Calculated properties

Mg2 O5 Te1 (Cmcm)
functional: the RPA on formation and cohesion (on r2SCAN's orbitals)
RPA atomization energy per atom: 4.31 eV/atom